DFT results

r2SCAN predicts that Ba2AgAu4Ga3 (space group P-4m2) has a distance to the convex hull of 21 meV per atom, an E_coh per atom of 3.49 eV per atom, a total DOS at the Fermi energy of 0.48 per eV per atom, a band value of the electronic specific heat coefficient of 11.2 mJ/(mol K²), a mass per unit volume of 9.83 g/cm3 and a formation energy per atom including spin-orbit coupling of -0.581 eV per atom.

r2SCAN predicts that TlHf2C MAX phase has a distance to the convex hull of 0.0 meV per atom, an E_coh per atom of 6.33 eV per atom, a total DOS at the Fermi energy of 0.23 per eV per atom, a band value of the electronic specific heat coefficient of 2.20 mJ/(mol K²), a mass per unit volume of 13.41 g/cm3 and a formation energy per atom including spin-orbit coupling of -0.747 eV per atom. In the lab, it shows a density of 13.65 g/cm³ (M2AX (211 MAX phase), theoretical density from lattice parameters).

r2SCAN gives MgZrPtAg (space group F-43m) a distance to the convex hull of 102 meV per atom, an E_coh per atom of 4.59 eV per atom, a total DOS at the Fermi energy of 0.63 per eV per atom, a band value of the electronic specific heat coefficient of 5.88 mJ/(mol K²), a mass per unit volume of 9.66 g/cm3 and a formation energy per atom including spin-orbit coupling of -0.599 eV per atom.

r²SCAN+rVV10 gives KGe2Cl6 (space group C2/m) a distance to the convex hull of 98 meV per atom, an E_coh per atom of 3.12 eV per atom, a total DOS at the Fermi energy of 0.11 per eV per atom, a band value of the electronic specific heat coefficient of 2.25 mJ/(mol K²) and a mass per unit volume of 2.58 g/cm3.

r2SCAN predicts that NiLa3Ge3 (space group C2/m) has a distance to the convex hull of 55 meV per atom, an E_coh per atom of 4.85 eV per atom, a total DOS at the Fermi energy of 0.50 per eV per atom, a band value of the electronic specific heat coefficient of 8.19 mJ/(mol K²) and a mass per unit volume of 6.81 g/cm3.

r2SCAN gives Ca2Ir3PtSn4 (space group P-4m2) a distance to the convex hull of 75 meV per atom, an E_coh per atom of 4.98 eV per atom, a total DOS at the Fermi energy of 0.55 per eV per atom, a band value of the electronic specific heat coefficient of 12.8 mJ/(mol K²), a mass per unit volume of 10.25 g/cm3 and a formation energy per atom including spin-orbit coupling of -0.535 eV per atom.

r2SCAN predicts that Pt7ScGe2 (space group I4/mmm) has a distance to the convex hull of 14 meV per atom, an E_coh per atom of 5.88 eV per atom, a total DOS at the Fermi energy of 0.27 per eV per atom, a band value of the electronic specific heat coefficient of 6.4 mJ/(mol K²), a mass per unit volume of 15.89 g/cm3 and a formation energy per atom including spin-orbit coupling of -0.682 eV per atom.

r2SCAN predicts that Ga2Sc3 (space group P4/mbm) has a distance to the convex hull of 47 meV per atom, an E_coh per atom of 4.15 eV per atom, a total DOS at the Fermi energy of 0.67 per eV per atom, a band value of the electronic specific heat coefficient of 7.85 mJ/(mol K²) and a mass per unit volume of 4.43 g/cm3.

r²SCAN+U predicts that yttrium nickelate (YNiO3) (space group R-3c) has a distance to the convex hull of 47 meV per atom, a total DOS at the Fermi energy of 0.11 per eV per atom, a band value of the electronic specific heat coefficient of 1.35 mJ/(mol K²) and a mass per unit volume of 6.19 g/cm3.

r2SCAN predicts that PuTh2P3 (space group Immm) has a distance to the convex hull of 8 meV per atom, an E_coh per atom of 5.91 eV per atom, a total DOS at the Fermi energy of 0.50 per eV per atom, a band value of the electronic specific heat coefficient of 7.08 mJ/(mol K²), a mass per unit volume of 8.92 g/cm3 and a formation energy per atom including spin-orbit coupling of -1.691 eV per atom.

r2SCAN predicts that CuZrHf (space group P4/mmm) has a distance to the convex hull of 0.0 meV per atom, an E_coh per atom of 5.46 eV per atom, a total DOS at the Fermi energy of 0.47 per eV per atom, a band value of the electronic specific heat coefficient of 3.36 mJ/(mol K²), a mass per unit volume of 9.75 g/cm3 and a formation energy per atom including spin-orbit coupling of -0.144 eV per atom.

r²SCAN+rVV10 predicts that TaCs6P4 (space group P63mc) has a distance to the convex hull of 24 meV per atom, an E_coh per atom of 3.06 eV per atom, a total DOS at the Fermi energy of 0.67 per eV per atom, a band value of the electronic specific heat coefficient of 17.3 mJ/(mol K²), a mass per unit volume of 4.18 g/cm3 and a formation energy per atom including spin-orbit coupling of -0.592 eV per atom.

r2SCAN gives IrSrSb (space group Pnma) a distance to the convex hull of 122 meV per atom, an E_coh per atom of 4.49 eV per atom, a total DOS at the Fermi energy of 0.53 per eV per atom, a band value of the electronic specific heat coefficient of 3.78 mJ/(mol K²), a mass per unit volume of 9.49 g/cm3 and a formation energy per atom including spin-orbit coupling of -0.655 eV per atom.

r2SCAN predicts that In7AuSr2 (space group P4mm) has a distance to the convex hull of 0.0 meV per atom, an E_coh per atom of 2.87 eV per atom, a total DOS at the Fermi energy of 0.25 per eV per atom, a band value of the electronic specific heat coefficient of 5.8 mJ/(mol K²), a mass per unit volume of 7.07 g/cm3 and a formation energy per atom including spin-orbit coupling of -0.499 eV per atom.

r2SCAN gives Ni2Hf4SbP (space group Pm) a distance to the convex hull of 47 meV per atom, an E_coh per atom of 5.85 eV per atom, a total DOS at the Fermi energy of 0.61 per eV per atom, a band value of the electronic specific heat coefficient of 11.52 mJ/(mol K²), a mass per unit volume of 11.59 g/cm3 and a formation energy per atom including spin-orbit coupling of -0.768 eV per atom.

r2SCAN gives Ti3Ni2 (space group Pmmm) a distance to the convex hull of 52 meV per atom, an E_coh per atom of 4.95 eV per atom, a total DOS at the Fermi energy of 0.97 per eV per atom, a band value of the electronic specific heat coefficient of 11.45 mJ/(mol K²) and a mass per unit volume of 6.15 g/cm3.

r²SCAN+U predicts that TaNiCa2O6 (space group P21/m) has a distance to the convex hull of 45 meV per atom, a total DOS at the Fermi energy of 0.17 per eV per atom, a band value of the electronic specific heat coefficient of 4.1 mJ/(mol K²), a mass per unit volume of 6.02 g/cm3 and a formation energy per atom including spin-orbit coupling of -2.777 eV per atom.

r2SCAN gives Ba6IrPt2 (space group R-3) a distance to the convex hull of 60 meV per atom, an E_coh per atom of 3.92 eV per atom, a total DOS at the Fermi energy of 0.69 per eV per atom, a band value of the electronic specific heat coefficient of 14.67 mJ/(mol K²), a mass per unit volume of 5.83 g/cm3 and a formation energy per atom including spin-orbit coupling of -0.460 eV per atom.

r2SCAN predicts that Sn2AgPdLa (space group I-4m2) has a distance to the convex hull of 56 meV per atom, an E_coh per atom of 4.12 eV per atom, a total DOS at the Fermi energy of 0.38 per eV per atom, a band value of the electronic specific heat coefficient of 4.45 mJ/(mol K²), a mass per unit volume of 8.24 g/cm3 and a formation energy per atom including spin-orbit coupling of -0.639 eV per atom.

r²SCAN+U gives RhZnCuO4 (space group Imma) a distance to the convex hull of 40 meV per atom, a total DOS at the Fermi energy of 0.29 per eV per atom, a band value of the electronic specific heat coefficient of 4.76 mJ/(mol K²) and a mass per unit volume of 6.46 g/cm3.

r2SCAN predicts that Zn3Ca2Sr (space group P4/mmm) has a distance to the convex hull of 42 meV per atom, an E_coh per atom of 1.93 eV per atom, a total DOS at the Fermi energy of 0.68 per eV per atom, a band value of the electronic specific heat coefficient of 9.66 mJ/(mol K²) and a mass per unit volume of 3.88 g/cm3.

r2SCAN gives Fe2Sb3 (space group R-3c) a distance to the convex hull of 109 meV per atom, an E_coh per atom of 3.28 eV per atom, a total DOS at the Fermi energy of 0.53 per eV per atom, a band value of the electronic specific heat coefficient of 6.30 mJ/(mol K²), a mass per unit volume of 7.59 g/cm3 and a formation energy per atom including spin-orbit coupling of 0.111 eV per atom.

r2SCAN gives Ag7SiF12 (space group R-3) a distance to the convex hull of 69 meV per atom, an E_coh per atom of 3.47 eV per atom, a total DOS at the Fermi energy of 0.23 per eV per atom, a band value of the electronic specific heat coefficient of 11.0 mJ/(mol K²) and a mass per unit volume of 5.79 g/cm3.

r2SCAN predicts that Zn11RhSr (space group C2/m) has a distance to the convex hull of 62 meV per atom, an E_coh per atom of 2.02 eV per atom, a total DOS at the Fermi energy of 0.36 per eV per atom, a band value of the electronic specific heat coefficient of 11.0 mJ/(mol K²) and a mass per unit volume of 7.33 g/cm3.

r2SCAN gives IrMg4Ca (space group Pmma) a distance to the convex hull of 20 meV per atom, an E_coh per atom of 2.94 eV per atom, a total DOS at the Fermi energy of 0.49 per eV per atom, a band value of the electronic specific heat coefficient of 6.96 mJ/(mol K²), a mass per unit volume of 3.95 g/cm3 and a formation energy per atom including spin-orbit coupling of -0.257 eV per atom.

r2SCAN gives Pt3SrGe (space group P4/nmm) a distance to the convex hull of 42 meV per atom, an E_coh per atom of 5.33 eV per atom, a total DOS at the Fermi energy of 0.27 per eV per atom, a band value of the electronic specific heat coefficient of 3.20 mJ/(mol K²), a mass per unit volume of 12.82 g/cm3 and a formation energy per atom including spin-orbit coupling of -0.741 eV per atom.

r2SCAN gives GaTi8Ge2 (space group C2/m) a distance to the convex hull of 76 meV per atom, an E_coh per atom of 4.79 eV per atom, a total DOS at the Fermi energy of 0.54 per eV per atom, a band value of the electronic specific heat coefficient of 14.0 mJ/(mol K²) and a mass per unit volume of 5.47 g/cm3.

r2SCAN gives Ti4GeSb2 (space group I4/mcm) a distance to the convex hull of 39 meV per atom, an E_coh per atom of 4.57 eV per atom, a total DOS at the Fermi energy of 0.77 per eV per atom, a band value of the electronic specific heat coefficient of 12.74 mJ/(mol K²), a mass per unit volume of 6.33 g/cm3 and a formation energy per atom including spin-orbit coupling of -0.608 eV per atom.

r2SCAN gives Al2MgCa4 (space group R-3m) a distance to the convex hull of 66 meV per atom, an E_coh per atom of 2.60 eV per atom, a total DOS at the Fermi energy of 0.73 per eV per atom, a band value of the electronic specific heat coefficient of 12.04 mJ/(mol K²) and a mass per unit volume of 1.86 g/cm3.

r2SCAN predicts that ZnNi2 (space group C2/m) has a distance to the convex hull of 38 meV per atom, an E_coh per atom of 3.72 eV per atom, a total DOS at the Fermi energy of 0.65 per eV per atom, a band value of the electronic specific heat coefficient of 4.62 mJ/(mol K²) and a mass per unit volume of 9.05 g/cm3.

r²SCAN+rVV10 predicts that WCu3Te4 (space group P-43m) has a distance to the convex hull of 77 meV per atom, an E_coh per atom of 3.86 eV per atom, a total DOS at the Fermi energy of 0.54 per eV per atom, a band value of the electronic specific heat coefficient of 10.24 mJ/(mol K²), a mass per unit volume of 7.43 g/cm3 and a formation energy per atom including spin-orbit coupling of -0.005 eV per atom.

r2SCAN gives antiperovskite TlTi3N a distance to the convex hull of 37 meV per atom, an E_coh per atom of 5.05 eV per atom, a total DOS at the Fermi energy of 0.43 per eV per atom, a band value of the electronic specific heat coefficient of 5.05 mJ/(mol K²), a mass per unit volume of 8.07 g/cm3 and a formation energy per atom including spin-orbit coupling of -0.890 eV per atom.